HSE06 with r²SCAN's spin-orbit shift predicts that 1L-HfS2/1L-MoxW1−xS2 (x = 0.25) has a computed lower sheet's gap of 2.05 eV and a computed upper sheet's gap of 2.01 eV.
HSE06 with r²SCAN's spin-orbit shift gives Sb2Te3 on InSe a computed lower sheet's gap of 2.39 eV and a computed upper sheet's gap of 0.718 eV.
HSE06 with r²SCAN's spin-orbit shift predicts that 1L-MoTe2/1L-MoTeS has a computed lower sheet's gap of 1.49 eV and a computed upper sheet's gap of 1.37 eV.
HSE06 with r²SCAN's spin-orbit shift gives 1L-HfS3/1L-SnS a computed lower sheet's gap of 2.13 eV and a computed upper sheet's gap of 1.94 eV.
HSE06 with r²SCAN's spin-orbit shift gives 1L-phosphorene/1L-ZrNI a computed lower sheet's gap of 1.168 eV and a computed upper sheet's gap of 1.554 eV.
HSE06 with r²SCAN's spin-orbit shift predicts that 1L-MoS2/1L-MoO3 (remark: unreliable, as it has next to no gap) has a computed lower sheet's gap of 3.037 eV and a computed upper sheet's gap of 2.074 eV.
HSE06 with r²SCAN's spin-orbit shift gives 1L-MoS2/1L-HfSe2 a computed lower sheet's gap of 1.13 eV and a computed upper sheet's gap of 2.07 eV.
HSE06 with r²SCAN's spin-orbit shift predicts that 1L-BiTeCl/1L-WSi2N4 (remark: unreliable, as it has next to no gap) has a computed lower sheet's gap of 2.73 eV and a computed upper sheet's gap of 1.54 eV.
HSE06 with r²SCAN's spin-orbit shift gives 1L-CdCl2/1L-HfSe3 a computed lower sheet's gap of 1.05 eV and a computed upper sheet's gap of 5.39 eV.